Calculated properties

hybrid DFT (HSE06) run on AgScF4 in No. 123 finished: calculated min. direct gap = 4.825 eV
hybrid DFT (HSE06) run on PbCdSSe in No. 160, at the lattice parameters of MgPbSSe finished: calculated min. direct gap = 1.619 eV